Task: estimate the DFT (LDA) result for AuCu3-type LaPd3.
Answer: unit cell volume 69.44 Å³ and number of atoms in the cell 4